Calculated properties

| compound | symmetry | system | method | remark | result |
|---|---|---|---|---|---|
| orthorhombic BaAg2SnS4 | No. 23 | (001) surface | r2SCAN+rVV10 | - | surface energy 0.46 J/m² |
| interface of Ge with ZnCdSe (93.75% Zn) (substrate: Ge(110)) | - | - | HSE06 + spin-orbit coupling | - | VBO (Ge relative to Zn0.9375Cd0.0625Se) 1.504 eV; calculated band gap E_g of Ge 0.716 eV; calculated band gap E_g of Zn0.9375Cd0.0625Se 2.235 eV |
| cubic InAl3Sb4 | No. 215 | holes | HSE06 + spin-orbit coupling | - | maximum PF/τ at 900 K with a Seebeck coefficient of at least 100 μV/K in magnitude 33 ×10¹⁰ W/(m K² s) |
| orthorhombic RbMnO4 | No. 62 | - | DFT-HSE06 | - | calculated direct band gap 3.38 eV; calculated E_g (with SOC) 3.35 eV |
| rhombohedral Ba2NCl | No. 166 | (0001) surface, outermost layer a half layer of Cl, subsurface Ba, from the bulk band edges | r2SCAN+rVV10 | - | surface IP 4.66 eV |
| tetragonal Sb2O2Se | No. 139 | - | r2SCAN+rVV10 | - | density ρ 7.04 g/cm3; energy above the convex hull of competing phases 123 meV per atom; atomisation energy per atom 3.74 eV per atom |
| orthorhombic TiRuW2N4 | No. 25 | fixed TiNbW2N4 cell | DFT-r2SCAN | - | average nearest-neighbor distance ⟨d_NN⟩ 2.129 Å; mean bond length between the Ru site and its 6 nearest neighbours 2.277 Å |
| rhombohedral In4AlPSb4 | No. 160 | - | DFT-PBEsol | - | DOS within ~0.2 eV of E_F 0.042 states/eV per atom |
| monoclinic F | No. 12 | under 4.5 GPa pressure | rVV10 | without LO-TO splitting | maximum zone-center phonon frequency (no LO-TO splitting) 886 cm⁻¹ |
| YHBr2 | P63/mmc | +1.2% biaxial strain in the (0001) plane | r2SCAN+D3(BJ) | - | calculated band gap 4.02 eV |
| Mg6Sn2Ge | Immm | - | DFT-HSE06 | - | calculated band gap 0.38 eV |
| triclinic C28H32N2Si2 | No. 2 | - | r2SCAN+rVV10 | - | Pugh's ductility index (B/G) 2.40; compressional wave velocity 3.75 km/s; transverse sound velocity 1.94 km/s; Debye sound velocity v_D 2.18 km/s; Debye temperature (Θ_D) 304 K; κ_L,min 0.93 W/mK |
| rhombohedral Zr2MnFe3 | No. 166 | j: 1.4, double counting: fixed, bands: r2scan, kelvin: 600 | r2SCAN+DMFT at 600 K with J = 1.4 eV and a fixed double counting, paramagnetic, with an assumed rate for phonons | - | ρ (paramagnetic, DMFT, T = 600 K) 137 micro-ohm cm; S(600 K) from paramagnetic DMFT -2 μV K⁻¹ |
| wurtzite GaN | - | P_{N}–In_{Ga} pair | DFT-HSE06 | - | double donor level (+/2+) above E_v 0.07 eV; double donor level (+/2+) below E_c 3.13 eV; donor level (0/+) above E_v 0.25 eV; donor level (0/+) below E_c 2.94 eV |
| Mn4ZnGaN2 | P-6m2 | - | DFT-r2SCAN | metallic, and in good metals electrons carry most of the heat | Pugh's ductility index (B/G) 1.23; compressional wave velocity 5.15 km/s; transverse sound velocity 3.22 km/s; Debye sound velocity v_D 3.55 km/s; Debye temperature (Θ_D) 463 K; κ_L,min 1.2 W/mK |
| Ni2TiAl | Fm-3m | - | DFT-r2SCAN | - | unscreened plasma frequency 4.4 eV; root mean square electron velocity on the Fermi surface 0.33 ×10⁶ m/s; logarithmic average phonon frequency ω_log 14 meV; α²F(ω)/ω-weighted RMS phonon energy 17 meV; λ⟨ω²⟩ 180 meV²; energy below which phonons contribute 50% of the EPC constant λ 14 meV |
| hexagonal La2O3 | - | C_{La} | PBE0 | C_La(-3) can rearrange into a lower defect; C_La can rearrange into a lower defect; the host may rearrange around C_La(-3) | metastable triple acceptor level (3-/2-) above E_v 3.98 eV |
| monoclinic Gd2Si2O7 | No. 14 | absolute temperature 600 K | DFT-r2SCAN | - | median free path of the heat carriers 10 nm; median phonon group velocity (heat-carrying modes) 2.5 km/s; κ-weighted median phonon relaxation time 3.4 ps |
| rhombohedral LiPaCS | No. 166 | - | DFT-HSE06 | - | calculated direct band gap 1.38 eV; calculated E_g (with SOC) 1.09 eV; calculated lowest direct energy gap with spin–orbit effects 1.36 eV |
| PbF4 | I4/mmm | (001) surface, ending in F over PbF2, from the bulk band edges | DFT-HSE06 | - | surface IP 12.27 eV |
| Cr(110) on SrF2(110) (fluorite structure) | - | - | r2SCAN+rVV10 | - | interfacial distance 2.35 Å |
| cubic TiSb | No. 198 | - | DFT-r2SCAN | - | optical dielectric constant (real part, 633 nm) 6.5; dielectric loss factor ε″ at 633 nm wavelength 19 |
| triclinic Ba2WN3 | No. 2 | - | DFT-r2SCAN | - | modulus of rigidity 31.8 GPa; E 84.1 GPa; Poisson coefficient 0.32; density ρ 7.02 g/cm3; K 77.3 GPa; universal elastic anisotropy index 0.61 |
| C8H5NO8U | C2/c | - | DFT-HSE06 | - | calculated direct band gap 4.24 eV; calculated E_g (with SOC) 4.04 eV; calculated lowest direct energy gap with spin–orbit effects 4.04 eV |